Calculated properties

- W$_7$Ta (space group Im$\bar{3}$m): DFT-r2SCAN mean linear CTE at room temperature 4.4 ppm/°C, average linear thermal expansion coefficient between 300 and 1000 K 4.5 ppm/°C, α$_L$ (full QHA, 300 K) 4.5 ppm/°C, Gruneisen constant at room temperature 1.63, isochoric temperature derivative of pressure at room temperature 4.0 MPa/K, zero-point lattice expansion ΔV/V 0.17 % of volume
- La4MnOSe6 (space group P63mc): DFT-r2SCAN mean linear CTE at room temperature 14.1 ppm/°C, average linear thermal expansion coefficient between 300 and 1000 K 14.5 ppm/°C, α$_L$ (full QHA, 300 K) 15.6 ppm/°C, Gruneisen constant at room temperature 1.76, isochoric temperature derivative of pressure at room temperature 2.8 MPa/K, zero-point lattice expansion ΔV/V 0.38 % of volume
- chalcopyrite GaInSb$_2$: r2SCAN+rVV10 mean linear CTE at room temperature 6.2 ppm/°C, average linear thermal expansion coefficient between 300 and 1000 K 6.6 ppm/°C, α$_L$ (full QHA, 300 K) 6.4 ppm/°C, Gruneisen constant at room temperature 0.73, isochoric temperature derivative of pressure at room temperature 0.93 MPa/K, zero-point lattice expansion ΔV/V 0.29 % of volume
- L12 Fe3Ga (space group Pm-3m): DFT-r2SCAN mean linear CTE at room temperature 12.6 ppm/°C, average linear thermal expansion coefficient between 300 and 1000 K 13.8 ppm/°C, α$_L$ (full QHA, 300 K) 13.6 ppm/°C, electronic contribution to the CTE 0.4 ppm/°C, Gruneisen constant at room temperature 1.93, isochoric temperature derivative of pressure at room temperature 6.1 MPa/K
- tetratin triphosphide (space group R$\bar{3}$m): DFT-r2SCAN mean linear CTE at room temperature 18.0 ppm/°C, α$_L$ (full QHA, 300 K) 21.0 ppm/°C, Gruneisen constant at room temperature 1.66, isochoric temperature derivative of pressure at room temperature 2.8 MPa/K, zero-point lattice expansion ΔV/V 0.48 % of volume, V(300 K) 23.73 Å³/atom